Simulation summary

- rock-salt strontium telluride: MS2 V/N 37.5 Å³ per atom